Computed values

Ba3Mg2Bi4 in C2/m, #12
functional: r²SCAN+rVV10
mean Bader effective charge QB of Ba: 1.28 e
mean Bader effective charge QB of Mg: 1.46 e
mean Bader effective charge QB of Bi: -1.69 e

antiperovskite Sc3InN in Pm-3m, at 600 K
functional: r2SCAN meta-GGA
50% thermal conductivity accumulation frequency: 96 cm⁻¹
90% thermal conductivity accumulation frequency: 212 cm⁻¹

RhGe13Si17P in Pm
functional: r2SCAN meta-GGA
11 component of the elastic stiffness tensor in Voigt notation: 150 GPa
12 component of the elastic stiffness tensor in Voigt notation: 63.1 GPa
13 component of the elastic stiffness tensor in Voigt notation: 56.2 GPa
22 component of the elastic stiffness tensor in Voigt notation: 174 GPa
23 component of the elastic stiffness tensor in Voigt notation: 29.0 GPa
33 component of the elastic stiffness tensor in Voigt notation: 174 GPa

Y3RuIn3Sn2 in P-62m, #189
functional: r2SCAN meta-GGA
enthalpy of formation: -0.7 eV/atom

GaAl3N4 in P-43m, #215, electron transport
functional: HSE06 + spin-orbit coupling
thermopower S with 1e+18 carriers/cm³ at 900 K: -620 uV/K
thermopower S with 1e+19 carriers/cm³ at 900 K: -422 uV/K
thermopower S with 1e+20 carriers/cm³ at 900 K: -230 uV/K
thermopower S with 1e+21 carriers/cm³ at 900 K: -81 uV/K

C14H18Br2N2S2 in P-1, #2
functional: HSE06 hybrid DFT
computed VBM–CBM gap: 3.0 eV

Cu2CdSnSeS3 in Cm, #8
functional: HSE06 + spin-orbit coupling
undoped electrical conductivity over relaxation time at 600 K: 0.00038 ×10¹⁸ per Ω m s
undoped electrical conductivity over relaxation time at 900 K: 0.017 ×10¹⁸ per Ω m s

ScGa in Pm-3m, #221
functional: G0W0@r²SCAN
inelastic lifetime τ of 2 eV electrons in the G0W0 approximation: 3.15 fs
electron IMFP at 2 eV (G0W0): 1.2 nm
electron IMFP at 5 eV (G0W0): 0.5 nm
quasihole lifetime at 2 eV from one-shot GW: 6.3 fs
hole IMFP at 2 eV (G0W0): 4.6 nm

Cs2MgH4 in I4/mmm, #139, neutral H vacancy (6-fold site), cell size N_atoms = 63
functional: r²SCAN+rVV10
net spin magnetic moment per cell: 1 Bohr magnetons
maximum local spin moment: 0.022 Bohr magnetons

LaMgGa in P-62m, #189
functional: r2SCAN meta-GGA
zz component of the La electric-field-gradient tensor in its principal axis system: 11.4 ×10²¹ V/m²
lanthanum electric field gradient (EFG) asymmetry parameter: 0.53
La quadrupolar coupling constant CQ (absolute value): 56.7 MHz
frequency of the uppermost La NQR line: 11.8 MHz
zz component of the Mg electric-field-gradient tensor in its principal axis system: -0.46 ×10²¹ V/m²
magnesium electric field gradient (EFG) asymmetry parameter: 0.31

Ti2WC3 in P63/mmc, #194
functional: r2SCAN meta-GGA
density ρ: 8.64 g/cc
energy above the convex hull of competing phases: -3 meV per atom
cohesive energy: 7.44 eV/atom
DOS at the Fermi level: 0.04 per eV per atom

Ag6F5 in C2/m, #12
functional: r2SCAN meta-GGA
44 component of the elastic stiffness tensor in Voigt notation: 12.3 GPa
55 component of the elastic stiffness tensor in Voigt notation: 20.6 GPa
66 component of the elastic stiffness tensor in Voigt notation: 12.1 GPa
15 component of the elastic stiffness tensor in Voigt notation: 11.0 GPa
25 component of the elastic stiffness tensor in Voigt notation: 4.7 GPa
35 component of the elastic stiffness tensor in Voigt notation: 12.6 GPa

ScAl3Ti4O12 in R3, #146
functional: r2SCAN meta-GGA
density ρ: 4.28 g/cc
cohesive energy: 6.60 eV/atom

Fe9Al2Ge in P-3m1, #164
functional: MACE-MPA-0 (machine-learned potential)
remark: without LO-TO splitting
highest-frequency Γ mode without LO–TO splitting: 340 cm⁻¹

HfCrRuAl(110) surface in F-43m, #216, film thickness 11.0 Å
functional: r²SCAN+SOC
maximum local spin moment: 3.540 Bohr magnetons
maximum on-site orbital magnetic moment (absolute value): 0.040 Bohr magnetons

amorphous Sb51Ge17Se26Te6
functional: r²SCAN+rVV10
remark: a learned potential made the glass; this method failed its lab check; its conductivities tend to be low
Allen-Feldman thermal conductivity at 100 K: 0.159 W/m·K
Allen-Feldman thermal conductivity at 150 K: 0.166 W/m·K
Allen-Feldman thermal conductivity at 200 K: 0.169 W/m·K
Allen-Feldman thermal conductivity at 250 K: 0.170 W/m·K
Allen-Feldman thermal conductivity at 400 K: 0.172 W/m·K
Allen-Feldman thermal conductivity at 500 K: 0.172 W/m·K